DFT results

- ZnCdO4 (space group P21/c): PBEsol+D3(BJ) (remark: doubtful: it includes the strain energy of another functional's geometry) formation energy -0.7 eV/atom
- KAsTe2 (space group R3m, rhombohedral): DFT (PBEsol) formation energy -0.4 eV/atom
- Ru3NiAl6 (space group Amm2, orthorhombic): HSE06 hybrid DFT (remark: doubtful: it includes the strain energy of another functional's geometry) formation energy -0.8 eV/atom
- CaNi2Si (space group Pmmn, orthorhombic): r2SCAN meta-GGA Vzz(Ca) -4.04 ×10²¹ V/m², Ca quadrupolar asymmetry parameter ηQ 0.18, magnitude of CQ(Ca) 3.98 MHz, max. NQR freq. (Ca) 0.851 MHz, Vzz(Ni) 5.34 ×10²¹ V/m², Ni quadrupolar asymmetry parameter ηQ 0.35
- Cs2LiCo(CN)6 (space group Fm-3m): r2SCAN meta-GGA DOS effective mass md* of the conduction band 23 m_e, CB effective density of states at 300 K 2.8e+21 per cm³, spacing of the two lowest CBs 0.00 eV, hole effective mass mh* 5.2 m_e, density of states effective mass of holes 17 m_e, VB effective density of states at 300 K 1.7e+21 per cm³
- CuZn3Te4 (space group P-43m, cubic), +2% biaxial strain parallel to (110), zero out-of-plane strain: MACE-MPA-0 (machine-learned potential) lowest zone-centre optic mode frequency (negative when imaginary) 55.27 1/cm
- Tl2SrTe2 (space group R-3m, rhombohedral): r2SCAN+rVV10 electron effective mass in the ab plane 0.31 m_e, me* along c 0.44 m_e
- Sb(0001) deposited on TaN-terminated ε-TaN-structured TaN(11−21): r2SCAN+rVV10 work of separation W_sep 1.38 J/m^2, work of adhesion (capped at twice the metal surface energy) 0.60 J/m^2, angle of contact 0 deg, interfacial distance 2.39 Å